Simulation summary

fluorite calcium fluoride by HSE06 hybrid DFT → cell volume V (Z = 4) 163.5 Å³
NbWGe2Si2 (Amm2, no. 38) by r2SCAN meta-GGA → cell volume V 177.5 Å³, number of atoms in the cell 12, volume per atom 14.79 Å³
NiOsO4 (I41md, no. 109) by r2SCAN+U → cell volume V (24 atoms) 250.6 Å³, volume per atom 10.44 Å³
TiSeF8 (P21/c, no. 14) by r2SCAN+rVV10 → cell volume V 558.4 Å³, number of atoms in the cell 40
YAuZnIn (F-43m) by r2SCAN meta-GGA → cell volume V (Z = 4) 326.3 Å³, volume per atom 20.39 Å³
HfZrC2 (R-3m) by DFT (PBEsol) → cell volume V (hexagonal axes, 12 atoms) 149.7 Å³
HfTaZn (Ima2, no. 46) by DFT (PBEsol) → cell volume V (12 atoms) 208.3 Å³
TiNbFe2 (P4/mmm) by r2SCAN meta-GGA → cell volume V (4 atoms) 56.16 Å³
TaCo4Al5 (P4/mmm) by HSE06 hybrid DFT → cell volume V (10 atoms) 121.7 Å³, volume per atom 12.17 Å³
YPtBi (F-43m) by r2SCAN meta-GGA → cell volume V (12 atoms) 301.0 Å³, volume per atom 25.09 Å³
(CH5N)(C2N2S3) (P1, no. 1) by r2SCAN+D4 → cell volume V (14 atoms) 209.2 Å³
barium monoferrite (BaFe2S4) by SevenNet-l3i5 (machine-learned potential) → cell volume V (14 atoms) 288.6 Å³
Am2TiVO6 (C2/m, no. 12) by r2SCAN+U → cell volume V (Z = 2) 237.4 Å³
Ba2SnTiO6 (P4/mmm, no. 123) by r2SCAN meta-GGA → cell volume V 134.1 Å³, number of atoms in the cell 10
Ca6Bi2O (Fm-3m, no. 225) by r2SCAN meta-GGA → cell volume V 987.2 Å³, number of formula units Z 4
Ti6Sn2C (P-3m1) by r2SCAN meta-GGA → cell volume V 148.3 Å³, number of atoms in the cell 9
MnSO4 (Cmcm) by r2SCAN meta-GGA → cell volume V (24 atoms) 289.5 Å³
Sr3Y2Sb4 (I-4, no. 82) by r2SCAN meta-GGA → cell volume V (Z = 14) 4276 Å³, volume per atom 33.94 Å³
AgLiCdSiSe3S (P1, no. 1) by r2SCAN meta-GGA → cell volume V 190.6 Å³, number of atoms in the cell 8
zirconium orthosilicate (Pmc21, no. 26) by MACE-MPA-0 (machine-learned potential) → cell volume V 135.5 Å³, number of formula units Z 2, volume per atom 11.29 Å³
LaSiBi (Cmcm, no. 63) by r2SCAN+rVV10 → cell volume V 334.3 Å³, number of atoms in the cell 12, volume per atom 27.86 Å³
NbGe (P213, no. 198) by r2SCAN-L → cell volume V (8 atoms) 136.6 Å³, volume per atom 17.08 Å³
palladium diphosphide (I-42d, no. 122) by r2SCAN meta-GGA → cell volume V (Z = 4) 201.5 Å³, volume per atom 16.79 Å³
GaScBN3 (P3m1) by PET-OMat-S (machine-learned potential) → cell volume V (Z = 1) 64.62 Å³
Ho3DyMn4P4 (Pmmn) by DFT (PBE) → cell volume V 413.5 Å³, number of formula units Z 2
InGaB2Sb4 (Cm, no. 8) by PET-MAD-S 1.6 (machine-learned potential) → cell volume V 390.1 Å³, number of formula units Z 2, volume per atom 24.38 Å³
alpha-magnesium dichloride by PET-OMat-S+D3(BJ) (machine-learned potential) → cell volume V (hexagonal axes, 9 atoms) 198.4 Å³, volume per atom 22.05 Å³
LaCoC2 (Amm2, no. 38) by r2SCAN meta-GGA → cell volume V (Z = 2) 108.8 Å³, volume per atom 13.60 Å³
Al4Te2SeS (P3m1, no. 156) by PET-OMat-S+D3(BJ) (machine-learned potential) → cell volume V 212.7 Å³, number of atoms in the cell 8
VRh (Cmmm) by PET-MAD-S 1.6 (machine-learned potential) → cell volume V (Z = 4) 107.4 Å³
Ta3S (Pm-3n, no. 223) by DFT (PBEsol) → cell volume V 128.4 Å³, number of atoms in the cell 8, volume per atom 16.05 Å³
BiTi2Ta(PO4)6 (R3, no. 146) by r2SCANh → cell volume V (hexagonal axes) 1390 Å³, number of atoms in the cell 102, volume per atom 13.63 Å³